Within GGA-PBEsol, Li4MgGeO4 [C2/m] is found to have a volume of the conventional unit cell of 185.9 Å³, a number of atoms in the cell of 20 and a volume per atom of 9.293 Å³.

NiPt2PdSi4 [No. 6] was studied in r²SCAN, where its unit cell volume (8 atoms) equals 114.1 Å³.

Within r²SCAN+SOC, Ca2P [No. 141] is found to have a unit-cell volume (Z = 4) of 406.8 Å³.

Within PBE+D3, BaSm2CuO5 [No. 62] is found to have a unit-cell volume (36 atoms) of 519.5 Å³.

Hf5MnSb3 [No. 193] was studied in r²SCAN, where its conventional cell volume (18 atoms) equals 365.2 Å³.

Within r²SCAN, K2Ni2PtO6 [R3] is found to have a volume of the unit cell (hexagonal axes) of 429.0 Å³ and a number of formula units Z of 3.

Within HSE, RaMg2S3 [No. 71] is found to have a unit cell volume (Z = 2) of 285.1 Å³.

Within r²SCAN, Zn2Pb5S5Se2 [Cm] is found to have a unit-cell volume of 756.8 Å³, a number of formula units Z of 2 and a volume per atom of 27.03 Å³.

Within r²SCAN, Mn2PdPt9 [No. 123] is found to have a volume of the conventional unit cell (12 atoms) of 180.4 Å³.

Sc4HfN5 [No. 71] was studied in GGA-PBEsol, where its unit-cell volume (20 atoms) equals 223.2 Å³.

Within MACE-MPA-0+D3(BJ) (machine-learned potential), HSbS2 [No. 12] is found to have a cell volume V (16 atoms) of 344.7 Å³ and a volume per atom of 21.55 Å³.

ThCu2Si2 [No. 139] was studied in PET-OMat-S (machine-learned potential), where its volume of the unit cell equals 166.7 Å³, its number of formula units Z equals 2 and its volume per atom equals 16.67 Å³.

chalcopyrite magnesium germanium diphosphide was studied in r²SCAN-L, where its volume of the conventional unit cell (16 atoms) equals 351.2 Å³ and its volume per atom equals 21.95 Å³.

Within rVV10, Li2YScI8 [No. 12] is found to have a unit cell volume of 856.6 Å³ and a number of formula units Z of 2.

Hf2Zr2SnS10 [No. 166] was studied in GGA-PBEsol, where its unit cell volume (hexagonal axes, 45 atoms) equals 899.2 Å³.

NaAgMgI4 [Imma] was studied in r²SCAN+rVV10, where its cell volume V equals 957.9 Å³ and its number of formula units Z equals 4.

Within r²SCAN, Rb5K2Pb8 [No. 166] is found to have a volume of the conventional unit cell (hexagonal axes, 45 atoms) of 1984 Å³.

Ga4C3 [No. 166] was studied in MACE-MPA-0 (machine-learned potential), where its unit cell volume (hexagonal axes, 21 atoms) equals 261.1 Å³.

TcGe [No. 62] was studied in r²SCAN, where its unit cell volume equals 121.1 Å³, its number of atoms in the cell equals 8 and its volume per atom equals 15.14 Å³.

Sr4NiAu [No. 11] was studied in r²SCAN, where its unit cell volume (Z = 2) equals 456.1 Å³.

Na3AlP2 [No. 72] was studied in HSE, where its unit cell volume equals 537.6 Å³ and its number of atoms in the cell equals 24.

LiSeAsS [No. 6] was studied in r²SCAN, where its cell volume (4 atoms) equals 83.44 Å³.

In2AlGaP2As2 [No. 6] was studied in GFN1-xTB (tight binding), where its cell volume equals 191.1 Å³ and its number of formula units Z equals 1.

Within r²SCAN, CuPb2 [Fm-3m] is found to have a volume of the conventional unit cell (12 atoms) of 301.1 Å³ and a volume per atom of 25.09 Å³.